{"formula": "Sc2O2Se", "sg": "Immm", "xc": "MS-PBEl", "conventional cell volume (10 atoms) [Å³]": 170.8}
{"formula": "barium zinc fluoride (BaZnF4)", "sg": "R-3m", "xc": "DFT-PBEsol", "volume of the unit cell (hexagonal axes, 18 atoms) [Å³]": 266.8}
{"formula": "W2CGe", "sg": "R3m", "xc": "SevenNet-0 (machine-learned potential)", "unit cell volume (hexagonal axes, 12 atoms) [Å³]": 158.7, "volume per atom [Å³]": 13.23}
{"formula": "BaPdAl", "sg": "P4/nmm", "xc": "DFT-r2SCAN", "cell volume V (6 atoms) [Å³]": 174.4, "volume per atom [Å³]": 29.07}